TaNi4Ga (space group F-43m) by r²SCAN -> volume of the conventional unit cell (Z = 4) 290.3 Å³, volume per atom 12.10 Å³
Ag7Sn (space group Fm-3m) by GFN1-xTB (tight binding) -> volume of the conventional unit cell 583.5 Å³, number of atoms in the cell 32, volume per atom 18.23 Å³
boron thiophosphate (space group I-4) by PBE -> volume of the conventional unit cell 235.2 Å³, number of formula units Z 2, volume per atom 19.60 Å³
LaCu4In (space group F-43m) by LDA -> volume of the conventional unit cell (Z = 4) 380.9 Å³, volume per atom 15.87 Å³
Sc3AlO6 (space group R-3) by r²SCAN -> volume of the conventional unit cell (hexagonal axes) 658.8 Å³, number of atoms in the cell 60, volume per atom 10.98 Å³
LaZn2GaAl (space group Imm2) by PBEsol -> volume of the conventional unit cell 191.9 Å³, number of formula units Z 2, volume per atom 19.19 Å³
ordered Hg0.5Cd0.5Se0.5Te0.5 (space group R3m) by Stillinger-Weber (force field) -> volume of the conventional unit cell (hexagonal axes, 12 atoms) 370.7 Å³
LuFeF6 (space group Fm-3m) by r2SCAN+U -> volume of the conventional unit cell (Z = 4) 536.6 Å³, volume per atom 16.77 Å³
cobalt distannide (space group I4/mcm) by PET-OMat-S (machine-learned potential) -> volume of the conventional unit cell 223.1 Å³, number of formula units Z 4
BeSnAsP (space group Cc) by HSE06 -> volume of the conventional unit cell 333.6 Å³, number of formula units Z 4
VW3NiSi7 (space group Pmm2) by PBEsol -> volume of the conventional unit cell 180.8 Å³, number of atoms in the cell 12
HfTiCN (space group P3m1) by PBE -> volume of the conventional unit cell 44.40 Å³, number of atoms in the cell 4